r2SCAN+rVV10 run on Sn₂InBiBr₈ (P1̄) finished: principal EFG component V_zz at the Bi site = -6.92 ×10²¹ V/m², asymmetry parameter of the electric field gradient at Bi = 0.21, Bi NQCC (absolute value) = 70.6 MHz, highest Bi NQR frequency = 11.7 MHz, principal EFG component V_zz at the In site = -3.04 ×10²¹ V/m², asymmetry parameter of the electric field gradient at In = 0.29
r²SCAN run on In₂H₂O₂SeS (Pm) finished: enthalpy of formation = -1.10 eV atom⁻¹
r²SCAN run on RuSi₄P₄ (P1), absolute temperature 300 K finished: cubic anharmonic force as a percentage of the harmonic force at classical thermal displacements = 13, four-phonon percentage of the total scattering rate of heat-carrying phonons = 2, coherence contribution to lattice thermal conductivity in percent = 0.00
r2SCAN+SOC run on RuCo₃Sc₂ (P6₃/mmc) finished: spin contribution to the magnetization = 0.56 T
HSE run on C₇H₉CoNO₇ (P1̄) finished: size of the largest magnetic moment inside any cobalt atomic sphere = 2.62 Bohr magnetons
r²SCAN run on FeGeOS (Pca21) finished: principal EFG component V_zz at the Fe site = 12.0 ×10²¹ V/m², asymmetry parameter of the electric field gradient at Fe = 0.71, principal EFG component V_zz at the Ge site = -13.0 ×10²¹ V/m², asymmetry parameter of the electric field gradient at Ge = 0.53, Ge NQCC (absolute value) = 61.7 MHz, highest Ge NQR frequency = 10.0 MHz
r²SCAN run on Ca₂YW₂O₁₂As(1 1 6) surface (I4₁/a), outermost layer O, subsurface O, O and O finished: filled surface-state level above E_v = 0.82 eV, isotropic part of the surface stress tensor (positive for tension) = 1.0 N/m
r²SCAN run on ZnRbP₃O₉ (R32) (remark: signs depend on the cell's orientation) finished: SHG coefficient d11 = -0.41 pm/V
r²SCAN run on PtZn₂Na₃O₆ (C2/m) finished: atomic volume = 10.8 Å3/atom
r2SCAN with HSE06 band edges run on BaCaC₂O₆ (P2₁/m), Ca-site Tb (Tb_Ca) finished: ZPL (h⁺ capture at q = -1) = 4.77 eV, E_rel (h⁺ capture at q = -1) = 1.83 eV, mean phonon energy of the q → q + 1 hole-capture transition with q = -1 = 95 meV, classical nonradiative hole-trapping barrier (defect charge -1 before capture) = 1.18 eV, peak photon energy emitted if hole capture by the -1 charge state is radiative = 2.94 eV, 300 K emission peak width (FWHM) for capture of a VBM hole by the -1 charge state = 1.01 eV
r2SCAN+rVV10 run on a-Ge₃₃Se₆₁Te₆ (remark: a learned potential made the glass) finished: dens. = 4.250 g cm⁻³, Young's modulus = 15.131 GPa, average coordination number Z = 2.643, average bond distance = 2.403 Å, ΔE_f = -0.176 eV atom⁻¹
r²SCAN run on BaMgAg (Pnma) finished: σ_abs/V for a small spherical nanoparticle in water at λ = 400–700 nm = 32 μm²/μm³, σ_abs/V for a small spherical nanoparticle in water at λ = 700–1350 nm = 5.9 μm²/μm³
r2SCAN+rVV10 run on CuLuRbSe₃ (Cmcm) finished: atomic volume = 26.0 Å3/atom
r2SCAN+rVV10 run on C₅H₅NO₃SZn (P2₁/c) finished: principal EFG component V_zz at the N site = -6.29 ×10²¹ V/m², asymmetry parameter of the electric field gradient at N = 0.14, N NQCC (absolute value) = 3.11 MHz, highest N NQR frequency = 2.44 MHz, principal EFG component V_zz at the Zn site = -2.68 ×10²¹ V/m², asymmetry parameter of the electric field gradient at Zn = 0.41
r2SCAN+U run on Co₂SrO₄ (Pmmn) finished: CBM effective mass = 1.30 m0
r²SCAN run on BiSb₅Se₄S₂Te₃ (P1) (remark: doubtful: it includes the strain energy of another functional's geometry) finished: enthalpy of formation = -0.20 eV atom⁻¹